Computed values

Ca$_2$NiZn in R3m; r2SCAN+rVV10; bare Drude plasma energy 4.49 eV; lowest unscreened intraband plasma energy over electric-field directions 4.36 eV; lowest plasmon frequency 4.87 eV; spectral width of the transmission window above the plasmon 0.00 eV; −Re(ε)/Im(ε) at a wavelength of 633 nm 0.82; solar absorptance of an opaque sample 32 %
RuRh$_4$Ti$_5$ in P4/mmm; PET-OMat-S (machine-learned potential); lowest optical phonon frequency at Γ (imaginary shown as negative) 56.30 1/cm
orthorhombic TaVO$_5$(100) contacted by rutile-type RuO$_2$(101); r2SCAN+rVV10 with HSE06 band edges (remark: this method failed a lab check: a barrier's change between two metals on one substrate); E$_c$ − E$_F$ at the interface 0.03 eV; E$_F$ − E$_v$ at the interface 3.47 eV
ThCu2P2 in P-3m1; r2SCAN shifted to the HSE06 gap; computed offset of the absorption onset above the band gap 0.62 eV; direct absorption onset at α = 10 μm⁻¹ 1.32 eV; direct absorption coefficient at 589 nm 50 per μm; ideal solar cell efficiency η (thickness L = 0.5 μm, direct absorption) 5.9 %
Cr(SH)S in Pnma; r2SCAN; nearest-neighbour bond length d(H–S) 1.37 Å; nearest-neighbour bond length d(Cr–S) 2.36 Å
a-Al$_{40}$O$_{60}$, $\mathrm{Mn_{Al}}$, mean over sites; HSE06 (remark: this method missed its lab check; a learned potential made the glass; often inside a band); vertical transition level (0 → +1) relative to the valence band maximum -0.24 eV; vertical trap depth below the conduction band edge for q = 0 → +1 5.69 eV
3C-carborundum in F$\bar{4}$3m, $\mathrm{Ni_{i}}$; r2SCAN with HSE06 band edges (remark: further charges may be stable); zero-phonon energy for electron capture at a centre of charge +1 1.54 eV; reorganization energy for electron capture by the q = +1 defect 0.21 eV; mean phonon energy ħω for electron capture at q = +1 94 meV; HR factor S, lower limit (e⁻ capture, charge state +1) 2.2; classical barrier for nonradiative electron capture in the +1 charge state 2.13 eV
ScTaVO$_6$ in P4$_2$nm; HSE06; computed E$_{gap}$ 2.78 eV
SrHI in P4/nmm, at 300 K; r2SCAN+rVV10; a-axis lattice thermal conductivity 3.1 W/(m K); b-axis lattice thermal conductivity 3.1 W/(m K); c-axis phonon thermal conductivity k$_{ph}$ 1.6 W/(m K)
a-Ga$_{40}$O$_{60}$, $\mathrm{Pt_{Ga}}$; HSE06 (remark: this method missed its lab check; a learned potential made the glass); SD of vertical charge transition level from E$_{VBM}$ across defect sites (q: 0 → +1) 0.31 eV; SD of vertical charge transition level from E$_{VBM}$ across defect sites (q: -1 → 0) 0.30 eV; SD of vertical charge transition level from E$_{VBM}$ across defect sites (q: -2 → -1) 0.71 eV; SD of vertical charge transition level from E$_{VBM}$ across defect sites (q: -3 → -2) 0.70 eV
TiRh$_5$Si in P4/mmm; r2SCAN; ΔE$_f$ -0.64 eV/atom
AgZn$_2$InS$_4$ in I$\bar{4}$2m, $\mathrm{Va_{In}}$; r2SCAN with HSE06 band edges (remark: further charges may be stable); zero-phonon energy for electron capture at a centre of charge 0 1.18 eV
InAl$_2$CrS$_6$ in C2/c, at 600 K; r2SCAN; median heat-carrier MFP 55 nm; v$_{median}$ of heat-carrying phonons 3.2 km s⁻¹; median phonon lifetime (heat-carrying modes) 14 ps
rhombohedral moly disulfide, neutral $\mathrm{Va_{Mo}}$, Mo-rich; r2SCAN+rVV10; defect formation enthalpy ΔH$_f$ 7.35 eV
Ni$_8$GaSi$_2$ in C2/m; r2SCAN; interband ε$_2$ at 0.5 eV 72; interband ε$_2$ at 0.75 eV 48; interband ε$_2$ at 1 eV 36; interband ε$_2$ at 1.25 eV 28; interband ε$_2$ at 1.5 eV 22; interband ε$_2$ at 2 eV 15
FeRhIrPd in P4mm; r2SCAN; iron 3d occupation number per atom 6.5; E$_F$-referenced center of mass of the occupied Fe 3d partial DOS -3.70 eV; rhodium 4d occupation number per atom 8.2; E$_F$-referenced center of mass of the occupied Rh 4d partial DOS -2.80 eV; iridium 5d occupation number per atom 7.9; E$_F$-referenced center of mass of the occupied Ir 5d partial DOS -3.72 eV
Sr$_2$CaMoO$_6$ in P2$_1$/c, $\mathrm{Va_{Mo}}$; r2SCAN with HSE06 band edges; trap level E$_t$ − E$_v$ (0/−1) 2.18 eV; trap depth E$_c$ − E$_t$ (0/−1) 1.60 eV; trap level E$_t$ − E$_v$ (−1/−2) 2.22 eV; trap depth E$_c$ − E$_t$ (−1/−2) 1.56 eV; trap level E$_t$ − E$_v$ (−2/−4) 3.10 eV; trap depth E$_c$ − E$_t$ (−2/−4) 0.69 eV
LaAu$_2$Sn$_2$ in P4/nmm; r2SCAN; ρλ along the worst axis 30.1 ×10⁻¹⁶ Ω m²
SrMn$_2$F$_6$ in C2/m; r2SCAN+U and HSE06; centre of the most intense infrared absorption band 360 1/cm; integrated molar absorption coefficient of the strongest IR band 447 km/mol; total integrated IR intensity 2039 km/mol; highest polar longitudinal optical phonon frequency 482 1/cm
Ac$_2$NiO$_4$ in I4/mmm; r2SCAN+U; c$_V$(298 K) 0.259 J/g·K
ZrPo in P63/mmc; r2SCAN; average Bader volume per Zr atom 18.4 Å^3; average Bader volume per Po atom 34.0 Å^3
ordered Mg$_{0.5}$Hg$_{0.5}$SiAs$_2$ in I$\bar{4}$; r2SCAN; volume per atom 23.7 Å^3/atom
auric iodide in P$\bar{1}$; r2SCAN+rVV10; ΔE$_f$ -0.04 eV/atom
pseudobrookite Sc$_2$TiO$_5$; r2SCAN+U+rVV10; mass per unit volume 3.64 g cm⁻³; energy above the lowest-energy combination of other phases 14 meV atom⁻¹